Calculated properties

Task: estimate the DFT-PBEsol result for CuSbS2O8 [Pm].
Answer: cell volume V (Z = 1) 154.6 Å³

Q: What does DFT-HSE06 give for V2FeAg3O8 [C2/c]?
A: The unit cell volume (56 atoms) is 732.5 Å³.

Q: What does DFT-r2SCAN give for Cu4MgY [F-43m]?
A: The volume of the conventional unit cell (Z = 4) is 368.4 Å³ and the volume per atom is 15.35 Å³.

Q: What does r²SCAN+rVV10 give for InMg2LaTe4 [R3m]?
A: The unit-cell volume (hexagonal axes, Z = 3) is 856.6 Å³.

Task: estimate the PET-OMat-S (machine-learned potential) result for tetragonal WO3 [P4/ncc] (remark: doubtful).
Answer: unit cell volume 229.5 Å³, number of atoms in the cell 16 and volume per atom 14.35 Å³

Task: estimate the DFT-PBEsol result for ScYSbAsO8 [I-4m2].
Answer: volume of the conventional unit cell 311.1 Å³, number of formula units Z 2 and volume per atom 12.96 Å³

Q: What does DFT-r2SCAN give for PtAuWV [Pmmm]?
A: The unit cell volume (4 atoms) is 60.50 Å³.

Task: estimate the r²SCAN+rVV10 result for BaLiI3 [Imma].
Answer: cell volume (20 atoms) 735.6 Å³ and volume per atom 36.78 Å³

Q: What does DFT-PBEsol give for Au [Fm-3m]?
A: The cell volume V (4 atoms) is 68.01 Å³.

Q: What does r²SCAN+D3(BJ) give for C8H7NO2 [P21]?
A: The cell volume is 339.4 Å³, the number of atoms in the cell is 36 and the volume per atom is 9.429 Å³.

Q: What does r²SCAN+rVV10 give for HgKAs [P63/mmc]?
A: The unit-cell volume (6 atoms) is 173.8 Å³.

Q: What does N12 give for RhIrSr6C6P4N2 [Pm]?
A: The cell volume is 421.1 Å³, the number of formula units Z is 1 and the volume per atom is 21.05 Å³.

Task: estimate the SCAN+rVV10 result for H4NBr phase III.
Answer: unit cell volume 126.9 Å³ and number of formula units Z 2

Task: estimate the DFT-PBE result for ordered ZnTe0.25S0.75 [P-43m].
Answer: cell volume 178.8 Å³, number of atoms in the cell 8 and volume per atom 22.35 Å³

Task: estimate the DFT-r2SCAN result for MgLaSi2 [I41/amd].
Answer: unit cell volume 693.1 Å³ and number of formula units Z 8

Task: estimate the DFT-r2SCAN result for AuPd [R-3m] (remark: doubtful: two programs disagree under PBEsol).
Answer: cell volume V (hexagonal axes) 97.20 Å³, number of formula units Z 3 and volume per atom 16.20 Å³

Task: estimate the DFT-r2SCAN result for alpha-Ta2C [P-3m1].
Answer: conventional cell volume 41.53 Å³, number of atoms in the cell 3 and volume per atom 13.84 Å³

Q: What does DFT-PBEsol give for Pt3LiPd [P21/m]?
A: The unit cell volume is 142.9 Å³ and the number of atoms in the cell is 10.

Task: estimate the DFT-r2SCAN result for Li7Pb2 [P-3m1].
Answer: unit cell volume (9 atoms) 166.2 Å³ and volume per atom 18.47 Å³

Task: estimate the DFT-HSE06 result for IrCoCu2S4 [Pm] (remark: doubtful).
Answer: unit cell volume (8 atoms) 139.3 Å³ and volume per atom 17.41 Å³

Task: estimate the r²SCAN+U+rVV10 result for VSnMnO6 [Pbcn].
Answer: conventional cell volume 762.5 Å³, number of atoms in the cell 72 and volume per atom 10.59 Å³

Task: estimate the vdW-DF result for Hg2STe [P3m1].
Answer: conventional cell volume 134.2 Å³ and number of formula units Z 1

Task: estimate the DFT-PBEsol result for AgLi5O4 [C2/m].
Answer: volume of the unit cell (20 atoms) 201.8 Å³

Task: estimate the MACE-MPA-0 (machine-learned potential) result for Ni7Co2Fe2Mn [P2/m].
Answer: unit cell volume 135.1 Å³ and number of formula units Z 1

Q: What does DFT-r2SCAN give for SrIr2In9 [P6/mmm]?
A: The volume of the conventional unit cell is 294.2 Å³ and the number of formula units Z is 1.

Q: What does DFT-PBEsol give for YSb2O6 [P-31m]?
A: The unit-cell volume is 121.5 Å³ and the number of atoms in the cell is 9.

Task: estimate the PET-MAD-S 1.6 (machine-learned potential) result for PbGeC2 [P3m1].
Answer: cell volume 120.9 Å³ and number of atoms in the cell 8

Task: estimate the DFT-r2SCAN result for InFeRh2 [P4/mmm].
Answer: volume of the conventional unit cell (Z = 1) 59.60 Å³

Task: estimate the PBE0 result for elpasolite InKRb2F6.
Answer: unit cell volume 779.2 Å³ and number of formula units Z 4

Q: What does PET-OMAD-S (machine-learned potential) give for TaTe4 [P4/mcc]?
A: The unit cell volume is 288.5 Å³, the number of atoms in the cell is 10 and the volume per atom is 28.85 Å³.

Q: What does r²SCAN+rVV10 give for HfPt2S4 [I41/a]?
A: The unit cell volume is 496.2 Å³ and the number of formula units Z is 4.

Task: estimate the PET-MAD-S 1.6 (machine-learned potential) result for V4NbZr3Ge4 [I4mm].
Answer: unit-cell volume 395.9 Å³ and number of atoms in the cell 24